Computed values

Q: What does r2SCAN+rVV10 give for SrAs2O4 (space group C2)?
A: The per-atom electron population of the occupied As(4s) states is 1.4, the mean energy of the filled arsenic 4s states measured from the valence band edge is -6.68 eV, the per-atom electron population of the occupied As(4p) states is 1.7, the mean energy of the filled arsenic 4p states measured from the valence band edge is -3.43 eV, the per-atom electron population of the occupied O(2p) states is 5.0 and the mean energy of the filled oxygen 2p states measured from the valence band edge is -2.68 eV.

Q: What does BEEF-vdW give for Y<sub>3</sub>Ru<sub>2</sub>In (space group P4/mmm) (+1% biaxial strain parallel to (110))?
A: The DOS near E<sub>F</sub> (about ±0.2 eV) is 0.559 states/eV per atom, the elastic strain energy is 1.464 meV per atom and the average in-plane stress (σ<sub>xx</sub> + σ<sub>yy</sub>)/2 (tensile > 0) is 1.128 GPa.

Task: estimate the r2SCAN+rVV10 result for Ta<sub>2</sub>MoS<sub>6</sub> (space group C2/m).
Answer: (ρλ)_max (worst transport axis) 157 ×10⁻¹⁶ Ω m²

Q: What does r2SCAN+rVV10 with HSE06 band edges give for YCuS<sub>2</sub>(100) (Pnma) on top of MgF<sub>2</sub>(110) (P4<sub>2</sub>/mnm)?
A: The valence band offset (YCuS<sub>2</sub> relative to MgF<sub>2</sub>) is 5.31 eV and the conduction band offset (YCuS<sub>2</sub> relative to MgF<sub>2</sub>) is -1.67 eV.